{"compound": "triclinic ZnGa2STe2Se", "space_group": "P1", "method": "MS-B86bl", "volume of the unit cell (7 atoms) [Å³]": 192.4}
{"compound": "Mg2Zn5S4Se3", "space_group": "R3m", "method": "r2SCAN", "volume of the unit cell (hexagonal axes, Z = 3) [Å³]": 913.9}
{"compound": "monoclinic Ba2SrCaC4O12", "space_group": "Pm", "method": "r²SCAN+rVV10", "volume of the unit cell [Å³]": 274.2, "number of formula units Z": 1}
{"compound": "monoclinic SrSeO4", "space_group": "P2_1/c", "method": "BEEF-vdW", "volume of the unit cell [Å³]": 374.6, "number of atoms in the cell": 24, "volume per atom [Å³]": 15.61}
{"compound": "rhombohedral Na4Hf3Be8", "space_group": "R-3m", "method": "r²SCAN+rVV10", "volume of the unit cell (hexagonal axes) [Å³]": 860.4, "number of atoms in the cell": 45}
{"compound": "beta-LiGaO2", "method": "r2SCAN", "volume of the unit cell (16 atoms) [Å³]": 171.5}
{"compound": "tetragonal Zn8AlSi7Sb16", "space_group": "I-4", "method": "HSEsol", "volume of the unit cell (64 atoms) [Å³]": 1723, "volume per atom [Å³]": 26.92}
{"compound": "tetragonal TiPd2Sb", "space_group": "P4/mmm", "method": "r2SCAN", "volume of the unit cell (4 atoms) [Å³]": 66.61}